DFT results

| Crystal | Space group | Method | Result |
|---|---|---|---|
| Mg2CuZn intermetallic | Cmcm, no. 63 | DFT-r2SCAN | interband ε2 (3 eV) 7.0; interband ε2 (5 eV) 2.3 |
| barium palladium platinum antimonide (Ba2PdPt4Sb3) | P-4m2, no. 115 | DFT-r2SCAN | interband ε2 (3 eV) 8.3; interband ε2 (5 eV) 6.1 |
| La3Pd8Cu intermetallic | R3m, no. 160 | DFT-r2SCAN | interband ε2 (3 eV) 15; interband ε2 (5 eV) 8.6 |
| YRhAgIn intermetallic | F-43m, no. 216 | DFT-r2SCAN | interband ε2 (3 eV) 6.8; interband ε2 (5 eV) 10 |
| Hf2SbAs | P63/mmc | DFT-r2SCAN | interband ε2 (0.5 eV) 54; interband ε2 (0.75 eV) 41; interband ε2 (1 eV) 34; interband ε2 (1.25 eV) 28; interband ε2 (1.5 eV) 22; interband ε2 (2 eV) 16 |
| YSc2Rh3 intermetallic | P4/mmm, no. 123 | DFT-r2SCAN | interband ε2 (0.5 eV) 87; interband ε2 (0.75 eV) 49; interband ε2 (1 eV) 36; interband ε2 (1.25 eV) 22; interband ε2 (1.5 eV) 15; interband ε2 (2 eV) 11 |
| BaNi5 intermetallic | P6/mmm, no. 191 | DFT-r2SCAN | interband ε2 (3 eV) 11; interband ε2 (5 eV) 6.0 |
| La3Ru2Zn | P4/mmm | DFT-r2SCAN | interband ε2 (3 eV) 15; interband ε2 (5 eV) 8.6 |